Calculated properties

an InSb(110)/Bi$_2$In$_4$S$_9$(001) stack was studied in r²SCAN+rVV10 with HSE06 band edges, where its valence-band offset (film minus the substrate) equals 1.37 eV.
potassium plutonium hafnium telluride (K$_2$PuHfTe$_4$) (space group P2/m, No. 10) was studied in r²SCAN+rVV10, where its d$_{NN}$(Hf–Te) equals 2.94 Å, its d$_{NN}$(Pu–Te) equals 3.13 Å and its d$_{NN}$(K–Te) equals 3.38 Å.
wurtzite cadmium(II) sulfide was studied in r²SCAN+D3 (remark: the highest of several in any direction), where its longitudinal-optical (LO) phonon frequency at the Brillouin zone center equals 300 cm^-1. In experiments on CdS (P63mc), the zone-centre LO phonon is 305 cm⁻¹ (wurtzite, A1, approximate).
A (010) slab of yttrium scandium indium nitride (YScInN$_3$) (space group Pmmn, No. 59) (11.8 Å film) was studied in LDA (remark: doubtful: it includes the strain energy of another functional's geometry), where its E$_{surf}$ equals 1.16 J/m².
Zr$_4$C$_2$SbAs (space group P$\bar{6}$m2, No. 187) was studied in r2SCAN, where its bulk modulus B$_0$ equals 154 GPa.
Zr replacing Tb (Zr$_{\mathrm{Tb}}$) in barium terbium sulfide (BaTb$_2$S$_4$) (space group Pnma, No. 62) (site 4c at 0.08 0.25 0.9) was studied in r²SCAN+rVV10 with HSE06 band edges (remark: further charges may be stable), where its zero-phonon line (ZPL) for hole capture at q = 0 equals 2.28 eV, its lattice relaxation energy for hole capture by the 0 charge state equals 0.34 eV, its average phonon energy for hole capture in charge state 0 equals 33 meV, its Huang–Rhys factor S (lower bound, hole capture, q = 0) equals 10.3, its classical barrier ΔE$_b$ for non-radiative hole capture in the 0 charge state equals 2.74 eV and its emission peak energy for radiative hole capture in charge state 0 equals 1.93 eV.
The Sr 3d core level of strontium zirconium oxide (space group P4/mbm, No. 127) (reference: strontium, in space group 225) was studied in r2SCAN, where its binding energy E$_B$ (E$_{VBM}$ = 0) equals 131.67 eV, its binding energy shift ΔE$_B$ equals -2.53 eV, its core-level binding energy shift due to initial-state effects equals -4.21 eV and its relaxation contribution to the binding energy shift equals 1.68 eV.
Within r²SCAN+U, strontium manganese fluoride (SrMnF$_6$) (space group R$\bar{3}$m, No. 166) (remark: has imaginary modes; without LO-TO splitting) is found to have a highest Γ-point phonon frequency of 627 cm^-1.
The (112) surface of La3In4Ge (space group I4/mcm) was studied in r²SCAN+rVV10, where its E$_{surf}$ equals 1.04 J/m².
a CuGaSe$_2$(110)/NaTmS$_2$(10$\bar{1}$4) stack, coincidence cell 2 was studied in r²SCAN+rVV10 with HSE06 band edges (remark: 4f levels left out), where its valence-band offset (film minus the substrate) equals 1.71 eV and its conduction-band offset (film minus the substrate) equals -0.0886 eV.
Within r²SCAN+rVV10, Ag5CdCl12 (space group P-1) is found to have an energy above the hull (EAH) of 16 meV per atom, an atomization energy per atom of 2.53 eV per atom and a D$_{calc}$ of 4.12 g/cm³.
Within r²SCAN with spin–orbit coupling, sodium lithium bromide (Na$_2$LiBr$_3$) (space group Immm, No. 71) is found to have an energy separation between the VBM and the split-off band of 0.50 eV, a spin splitting of the valence band of 0.00 meV, a linear spin-splitting coefficient for holes of 0.00 eV Å, a CB spin splitting of 0.00 meV and a spin-splitting strength α in the conduction band of 0.00 eV Å.
Within r2SCAN, BaAs$_2$O$_6$ (space group P6$_3$/mcm, No. 193) is found to have an electron eff. mass (ab plane) of 0.46 m0 and a m$_e$* along c of 0.63 m0.
magnesium hafnium tin oxide (Mg$_2$HfSnO$_6$) (space group R3, No. 146) was studied in r2SCAN, where its in-plane (ab) hole effective mass equals 5.1 m0 and its m$_h$* along c equals 3.8 m0.
Within r²SCAN with HSE06 band edges, F replacing O (F$_{\mathrm{O}}$) in ordered Sn$_{0.75}$Ge$_{0.25}$O$_2$ (space group Immm, No. 71) (site 8m at 0.27 0 0.19) is found to have a (0/+1) CTL above the VBM of 2.85 eV and a (0/+1) CTL below the CBM of 0.02 eV.
Within PBEsol, HfVMo2N4 (space group P3m1) (remark: doubtful: the average over energy may be far from the value at the Fermi level itself, and can even change the other way) is found to have a DOS within ~0.2 eV of E$_F$ of 0.444 states/eV per atom.
Within r²SCAN with spin–orbit coupling, free holes in SrZnC$_2$N$_4$ (space group Cmcm, No. 63) is found to have a peak relaxation-time-normalized power factor at 300 K of 8.4 ×10¹⁰ W/(m K² s), a peak relaxation-time-normalized power factor at 600 K of 22 ×10¹⁰ W/(m K² s) and a peak relaxation-time-normalized power factor at 900 K of 34 ×10¹⁰ W/(m K² s).
CsPa2Cl8 (space group P-1) was studied in r²SCAN+rVV10, where its n(Cs 5p) per atom summed over filled states equals 6.0, its DOS-weighted average of E − E$_{VBM}$ over occupied Cs 5p states equals -9.58 eV, its n(Pa 6d) per atom summed over filled states equals 1.6, its n(Pa 5f) per atom summed over filled states equals 2.0, its DOS-weighted average of E − E$_{VBM}$ over occupied Pa 5f states equals -1.23 eV and its n(Cl 3p) per atom summed over filled states equals 5.3.
Within r2SCAN, Rh3Zn2In2 (space group C2/m) is found to have a width of the hyperbolic frequency range of 0.00 eV and a mean ε2 over 800–2500 nm (interband only, no Drude term) of 23.
Within r²SCAN+rVV10, barium palladium chloride (Ba$_2$PdCl$_6$) (space group P2$_1$/c, No. 14) is found to have a principal EFG component V$_{zz}$ at the Ba site of 6.06 ×10²¹ V/m², a quadrupole asymmetry parameter for barium of 0.44, a modulus of the barium nuclear quadrupole coupling e²Qq/h of 34.6 MHz and a Ba NQR frequency ν$_{NQR}$ (highest line) of 17.8 MHz.
Within r²SCAN+rVV10, strontium gold arsenide (Sr$_2$AuAs) (space group R$\bar{3}$m, No. 166) is found to have a calculated lowest direct bandgap including spin-orbit interaction of 0.51 eV.
Within r2SCAN, a (10$\bar{1}$) slab of beryllium orthovanadate (space group C2, No. 5) is found to have an E$_{surf}$ of 0.33 J/m².
Within r2SCAN, MgPd$_{14}$In intermetallic (space group P4/mmm, No. 123) is found to have a real part of the dielectric function at 633 nm of -13 and a dielectric loss factor ε″ at 633 nm wavelength of 19.
Within TASK, Mg2Pd5PtB (space group I4mm) is found to have a calculated E$_{gap}$ of 0.00 eV.
Sr$_3$GeO$_5$ (space group I4cm, No. 108) was studied in r2SCAN (remark: signs depend on the cell's orientation), where its EO coefficient r13 equals 4.10 pm/V, its EO coefficient r33 equals -2.04 pm/V and its EO coefficient r51 equals 1.14 pm/V.
Heusler SnMnCo$_2$ (at 300 K) was studied in r2SCAN (remark: metallic, and in good metals electrons carry most of the heat; the lattice part leaves out scattering by electrons, so may be too high), where its PBEsol Wiedemann-Franz electronic thermal conductivity κ$_{el}$ at 300 K equals 90 W/(m·K), its phonon thermal conductivity (κ$_{ph}$) equals 19 W/(m·K), its lattice contribution to thermal conductivity in the isotopically pure limit equals 20 W/(m·K), its lattice thermal conductivity at a grain size of 100 nm equals 14 W/(m·K), its phonon thermal diffusivity equals 6.7 mm²/s, its volumetric heat capacity at constant volume equals 2.91 MJ/(m³ K) and its heat-capacity-weighted anharmonic linewidth-to-frequency ratio in percent equals 0.48.
Within r²SCAN+rVV10, C$_{22}$H$_{16}$Cl$_2$N$_6$O$_4$ (space group P$\bar{1}$, No. 2) is found to have a cell volume per atom of 10.5 Å³ per atom.
ScCuIn2 (space group I4/mmm) was studied in r2SCAN, where its ε$_2$ at 3 eV excluding the intraband (Drude) term equals 12 and its ε$_2$ at 5 eV excluding the intraband (Drude) term equals 7.6.
Within HSE06, cesium titanium selenide (CsTi$_5$Se$_8$) (space group C2/m, No. 12) is found to have a calculated E$_{gap}$ of 0.78 eV.
Within r2SCAN, amorphous La49Si39Al12 oxynitride with 31% N (remark: a learned potential made the glass) is found to have a formation energy E$_f$ of -2.736 eV per atom.
Within r²SCAN+U, rubidium thallium uranium chloride (Rb$_2$TlUCl$_8$) (space group P2/m, No. 10) is found to have a μ$_{0M}$ of 0.025 T.
Within r2SCAN, strontium gadolinium rhodium oxide (Sr$_3$GdRhO$_6$) (space group R$\bar{3}$c, No. 167) (at 600 K) is found to have a frequency at which the normalised accumulated lattice thermal conductivity for 100 nm crystallites reaches 50% of 75 cm^-1 and a frequency at which the normalised accumulated lattice thermal conductivity for 100 nm crystallites reaches 90% of 205 cm^-1.